Computed values

SrMg3Hg (space group P4/nmm) was studied in r²SCAN, from the optical spectrum, where its Drude plasma frequency equals 4.76 eV.

PtNaSb (space group F4̄3m, No. 216) was studied in r²SCAN, from the optical spectrum, where its Drude plasma frequency equals 6.30 eV.

YN6 (space group P63/m) was studied in r²SCAN, from the optical spectrum, where its Drude plasma frequency equals 1.54 eV.

Within r²SCAN+rVV10, from the optical spectrum, Bi₅Hg₂Li₅ (space group P4mm, No. 99) is found to have a Drude plasma frequency of 6.91 eV.

PtCdSn (space group P4/nmm) was studied in r²SCAN, from the optical spectrum, where its Drude plasma frequency equals 6.83 eV.

Within PBEsol, from the optical spectrum, Ni₂BaP₄ (space group I4/mmm, No. 139) (wavelength: 633, thickness: 10) is found to have a Drude plasma frequency of 3.71 eV.

Within PBEsol, from the optical spectrum, LiCd3 (space group I4/mmm) (wavelength: 300, thickness: 10) is found to have a Drude plasma frequency of 7.87 eV.

Within PBE, from the optical spectrum, Nb₃Hf₂ (space group R3̄m, No. 166) (wavelength: 633, thickness: 10) is found to have a Drude plasma frequency of 5.14 eV.

Within r²SCAN, from the optical spectrum, BaSrTl6 (space group P-6m2) is found to have a Drude plasma frequency of 4.07 eV.

TaSrN₂ (space group R3̄m, No. 166) was studied in r²SCAN, from the optical spectrum, where its Drude plasma frequency equals 5.08 eV.

Within PBEsol, from the optical spectrum, CaCo2Ge2 (space group I4/mmm) (wavelength: 633, thickness: 10) is found to have a Drude plasma frequency of 3.77 eV.

Ag₂Sr₂I (space group R3̄m, No. 166) was studied in r²SCAN+rVV10, from the optical spectrum, where its Drude plasma frequency equals 3.70 eV.

RhK₃As (space group P4/nmm, No. 129) (wavelength: 633, thickness: 10) was studied in PBEsol, from the optical spectrum, where its Drude plasma frequency equals 2.95 eV.

AuCu3-type Sn₃Y (space group Pm3̄m, No. 221) was studied in r²SCAN, from the optical spectrum, where its Drude plasma frequency equals 7.66 eV.

GaPdLi₂ (space group F4̄3m, No. 216) (wavelength: 633, thickness: 10) was studied in PBEsol, from the optical spectrum, where its Drude plasma frequency equals 7.47 eV.

Within r²SCAN, from the optical spectrum, Pt₂Na₂B (space group P4/mbm, No. 127) is found to have a Drude plasma frequency of 4.02 eV.

CsNb3S6 (space group P-62m) was studied in r²SCAN, from the optical spectrum, where its Drude plasma frequency equals 2.14 eV.

Within r²SCAN+rVV10, from the optical spectrum, Cu₂BaSb₂ (space group P4/nmm, No. 129) is found to have a Drude plasma frequency of 4.58 eV.

Sn₄NiLu (space group Cmmm, No. 65) was studied in r²SCAN, from the optical spectrum, where its Drude plasma frequency equals 4.36 eV.

PtPdLi₂ (space group Pnma, No. 62) (wavelength: 633, thickness: 10) was studied in r²SCAN+rVV10, from the optical spectrum, where its Drude plasma frequency equals 6.66 eV.

Within PBEsol, from the optical spectrum, Hf₄CN₃ (space group I4/mmm, No. 139) (wavelength: 800, thickness: 10) is found to have a Drude plasma frequency of 7.15 eV.

Within PBEsol, from the optical spectrum, Lu2NiIr (space group Fm-3m) (wavelength: 633, thickness: 10) is found to have a Drude plasma frequency of 5.57 eV.

TaIn₃F₆ (space group P1̄, No. 2) (wavelength: 633, thickness: 10) was studied in r²SCAN, from the optical spectrum, where its Drude plasma frequency equals 2.51 eV.

Within r²SCAN, from the optical spectrum, BiPdSb (space group I4/mmm, No. 139) (wavelength: 532, thickness: 10) is found to have a Drude plasma frequency of 4.71 eV.

SnPd₃Mg₃Sb₂ (space group I4̄m2, No. 119) was studied in r²SCAN, from the optical spectrum, where its Drude plasma frequency equals 5.82 eV.

MgLi₂Ge (space group Fm3̄m, No. 225) was studied in r²SCAN, from the optical spectrum, where its Drude plasma frequency equals 4.21 eV.

Within PBEsol, from the optical spectrum, Cd₈Si₂₅C₂₅ (space group P3m1, No. 156) (wavelength: 450, thickness: 10) is found to have a Drude plasma frequency of 2.62 eV.

Sn₂Y₃Ge₃ (space group Cmcm, No. 63) (wavelength: 633, thickness: 10) was studied in r²SCAN+rVV10, from the optical spectrum, where its Drude plasma frequency equals 3.76 eV.

Sr14C38P7 (space group P-3) (wavelength: 633, thickness: 10) was studied in r²SCAN, from the optical spectrum, where its Drude plasma frequency equals 3.48 eV.

Within r²SCAN, from the optical spectrum, RhLu₂ (space group I4/mmm, No. 139) is found to have a Drude plasma frequency of 4.63 eV.

Within r²SCAN, from the optical spectrum, AuSr₂Si₃ (space group Fmmm, No. 69) is found to have a Drude plasma frequency of 1.75 eV.

Nb2Se (space group C2/m) was studied in r²SCAN, from the optical spectrum, where its Drude plasma frequency equals 2.45 eV.